Simulation summary

- Be<sub>3</sub>Ru<sub>4</sub>Co<sub>2</sub>V<sub>3</sub> in No. 156: r²SCAN computed VBM–CBM gap 0.00 eV
- HgBaO<sub>2</sub> in No. 182: r²SCAN computed VBM–CBM gap 2.82 eV
- Ca7Gd2O10 in R-3m: r²SCAN computed VBM–CBM gap 4.14 eV
- hexagonal La<sub>2</sub>O<sub>2</sub>S in No. 164: PBE0 computed VBM–CBM gap 4.91 eV
- CsCl-type RuV: LAK computed VBM–CBM gap 0.00 eV; vs experiment: band gap = 0 eV (CsCl type, a metal, no gap)
- ordered InSe<sub>0.75</sub>S<sub>0.25</sub> in No. 6: PBE0@PBE computed VBM–CBM gap 1.69 eV
- MgZnSbN3 in P21: HSE06 computed VBM–CBM gap 2.17 eV
- Ga<sub>2</sub>Nb<sub>3</sub> in No. 127, (100) slab, thickness t = 3.5 Å: PBE computed VBM–CBM gap 0.00 eV
- BiCuS<sub>3</sub> in No. 167, at 6 gigapascals: PBE computed VBM–CBM gap 0.00 eV
- zinc-blende CdTe in No. 216: revPBE+D3(BJ) computed VBM–CBM gap 0.82 eV; vs experiment: band gap = 1.44 eV (β, 300 K)
- CdF2, sheet: PBEsol+D3 computed VBM–CBM gap 3.91 eV
- TiSiO<sub>4</sub> in No. 5, biaxially strained by +1% in the (001) plane: HSE06+D3(BJ)-ATM computed VBM–CBM gap 5.59 eV